First-principles data

* NaAl(CO<sub>3</sub>)<sub>2</sub> (R-3, no. 148), compare: mixture: GGA-PBEsol volume in PBEsol 9.80 Å³ per atom, formation energy in PBEsol -2.003 eV per atom
* Ni (111) coating on β-YF3-type YF<sub>3</sub> (010): r2SCAN+rVV10 (remark: this method failed a lab check: a work of adhesion's change between two substrates) work of separation 0.480 J/m², work of adhesion (at most twice the metal's surface energy) 0.475 J/m², contact angle 144 degrees
* MnSb<sub>2</sub>H<sub>4</sub>F<sub>16</sub> (P-1, no. 2): r2SCAN+U+rVV10 electron density of states mass 0.55 m_e, effective density of conduction states at 300 K 1e+19 per cm³, distance to the next conduction band of its spin 0.77 eV, distance to the conduction bottom of the other spin 0.07 eV, hole density of states mass 13 m_e, effective density of valence states at 300 K 1.2e+21 per cm³
* RbFe<sub>2</sub>S<sub>3</sub> (Cmcm, no. 63): r²SCAN elastic constant (C11) 32.6 GPa, elastic constant (C12) 11.1 GPa, elastic constant (C13) 12.0 GPa, elastic constant (C22) 20.9 GPa, elastic constant (C23) 7.2 GPa, elastic constant (C33) 77.5 GPa
* Hf2CoPtGe2 (P3m1): r²SCAN resistivity from phonons at 300 K (in the basal plane) 48.10 μΩ cm, resistivity from phonons at 300 K (along c) 116.2 μΩ cm, electron-phonon coupling constant λ 0.328, electrons' mean free path at 300 K 4.741 nm
* MnFeO<sub>4</sub> (P2/c, no. 13): HSE sizes of the largest moments within atomic spheres (Fe) 3.56 μB, sizes of the largest moments within atomic spheres (Mn) 2.70 μB
* Chevrel-phase Mo<sub>3</sub>Te<sub>4</sub>(10-11) slab: RPBE surface energy 0.14 J/m2
* Cu<sub>2</sub>Al<sub>2</sub>Se<sub>3</sub>S (C2, no. 5): r²SCAN electrons per atom (filled shells, Cu 3d) 9.8, band centre from the valence band top (filled shells, Cu 3d) -1.60 eV, electrons per atom (filled shells, Al 3p) 1.6, electrons per atom (filled shells, Se 4p) 4.7, band centre from the valence band top (filled shells, Se 4p) -3.78 eV, electrons per atom (filled shells, S 3p) 4.8
* Mn<sub>2</sub>Al<sub>3</sub> (I4/mmm, no. 139): r²SCAN colour CIELAB (L*) 81, colour CIELAB (a*) 0.00, colour CIELAB (b*) 1, colour CIELAB (C*) 1
* RaAs<sub>2</sub>O<sub>6</sub> (P-31m, no. 162): HSE06+BSE binding energy of the lowest direct exciton 0.820 eV, refractive index at 589 nm with excitons 1.874
* Ca<sub>3</sub>Mg<sub>9</sub>Zn<sub>2</sub> (Immm, no. 71): r²SCAN states at the Fermi level per eV per atom of its element (Ca 3d) 0.86, states at the Fermi level per eV per atom of its element (Zn 3d) 0.004
* La<sub>2</sub>Cu<sub>2</sub>O<sub>5</sub> (C2/m, no. 12): r2SCAN+U nearest neighbours (Cu–O) 1.88 Å, nearest neighbours (La–O) 2.39 Å
* HfAlSi (Cmcm, no. 63): r²SCAN reflectance (450 nm) 54 %, reflectance (550 nm) 49 %, reflectance (633 nm) 46 %, reflectance (650 nm) 46 %
* Ca(SCN)<sub>2</sub> (calcium thiocyanate) (C2/c, no. 15): derived from diffusion Monte Carlo on cohesion (with LDA's fixed nodes) and from the RPA on formation and cohesion (on r2SCAN's orbitals) shortfall of the RPA's cohesive energy 0.27 eV per atom
* Al(OH)<sub>2</sub>Br·2H<sub>2</sub>O (C2/c, no. 15): r2SCAN+rVV10 energy above hull 3 meV/atom, cohesive energy 4.05 eV/atom, density 2.28 g/cm³
* NH<sub>4</sub>BeF<sub>3</sub> (ammonium trifluoroberyllate) (P2<sub>1</sub>/c, no. 14): r2SCAN+rVV10 formation energy -1.84 eV/atom